DFT results

formula & space group & theory & result \\
\hline
Ba$_2$NiSn$_3$ & Fmmm, No. 69 & DFT-r2SCAN & closest Ni–Sn contact distance 2.48 Å; closest Ba–Sn contact distance 3.67 Å \\
Sr$_2$MgAu$_3$Al$_4$ & P$\bar{4}$m2, No. 115 & DFT-r2SCAN & closest Au–Al contact distance 2.56 Å; closest Mg–Al contact distance 2.73 Å; closest Sr–Al contact distance 3.38 Å \\